ScBiPo3 (No. 12) | r2SCAN | average volume per atom: 36.3 A^3/atom